DFT results

At the r2SCAN+rVV10 level, ZrN (zirconium nitride) (P-3m1) shows a cell volume (40 atoms) of 479.6 Å³. According to HISS, KHS (P1) has a unit cell volume (6 atoms) of 129.2 Å³. At the vdW-DF level, HfZr2TiSe8 (hafnium zirconium titanium selenide) (Amm2) shows a volume of the conventional unit cell of 695.7 Å³ and a number of formula units Z of 2. At the PET-OMat-S (machine-learned potential) level, Rh2O3(II)-type In2O3 shows a volume of the unit cell of 257.1 Å³ and a number of formula units Z of 4. At the r2SCAN meta-GGA level, ScNbSb (scandium niobium antimonide) (I4/mmm) shows a cell volume V of 254.4 Å³, a number of formula units Z of 4 and a volume per atom of 21.20 Å³. According to GGA-PBE, LuIrTe (lutetium iridium telluride) (F-43m) has a cell volume of 273.6 Å³, a number of formula units Z of 4 and a volume per atom of 22.80 Å³. At the PET-OMAD-S (machine-learned potential) level, intermetallic Ta3VCu2 (Amm2) shows a unit cell volume (Z = 2) of 178.5 Å³. According to r2SCAN meta-GGA, α-quartz SiO2 (P3_221) has a volume of the unit cell (Z = 3) of 113.5 Å³. According to revPBE0, SnMgPAs (Cc) has a volume of the conventional unit cell of 423.7 Å³ and a number of formula units Z of 4. At the r2SCAN+rVV10 level, IrMo7Se16 (iridium molybdenum selenide) (P1) shows a volume of the conventional unit cell (24 atoms) of 499.2 Å³ and a volume per atom of 20.80 Å³. According to r2SCAN meta-GGA, YNaP2O7 (P2_1) has a volume of the unit cell (22 atoms) of 306.0 Å³ and a volume per atom of 13.91 Å³. According to GGA-PBEsol, ZnCdSSe (P3m1) has a unit cell volume of 94.35 Å³ and a number of formula units Z of 1. According to r2SCAN meta-GGA, Ti3Ni8In5 (Pm-3m) has a unit cell volume of 228.5 Å³ and a number of atoms in the cell of 16. According to r2SCAN meta-GGA, alpha-GeTe has a unit cell volume (hexagonal axes) of 167.7 Å³ and a number of formula units Z of 3. According to LAK, Lu2S (lutetium sulfide) (P4/nmm) has a unit-cell volume (6 atoms) of 141.8 Å³. According to r2SCAN meta-GGA, Na2ZnF4 (Fd-3m) has a volume of the conventional unit cell of 725.8 Å³, a number of atoms in the cell of 56 and a volume per atom of 12.96 Å³. According to PET-MAD-S 1.6 (machine-learned potential), Sn (Pm-3m) has a unit cell volume of 28.61 Å³, a number of atoms in the cell of 1 and a volume per atom of 28.61 Å³. At the r2SCAN meta-GGA level, BaSrF4 (barium strontium fluoride) (P4/mmm) shows a volume of the conventional unit cell of 107.7 Å³ and a number of formula units Z of 1. According to r2SCAN+rVV10, 1T-SnSe2 (P-3m1) has a unit cell volume of 78.99 Å³ and a number of atoms in the cell of 3. At the GGA-PBEsol level, HfZr3Se8 (Cmmm) shows a volume of the conventional unit cell of 540.9 Å³ and a number of formula units Z of 2. At the PBE+D3 level, InGaP2 (indium gallium phosphide) (P3m1) shows a volume of the conventional unit cell of 93.21 Å³, a number of formula units Z of 1 and a volume per atom of 23.30 Å³. At the GGA-PBEsol level, Mg6Bi2N (Fm-3m) shows a volume of the unit cell (36 atoms) of 732.5 Å³. At the optB86b-vdW level, intermetallic WPtNi (I4mm) shows a volume of the unit cell of 83.29 Å³ and a number of formula units Z of 2. At the rMS-RPBEl level, BaPdBiO6 (barium palladium bismuth oxide) (P312) shows a volume of the conventional unit cell (9 atoms) of 152.2 Å³.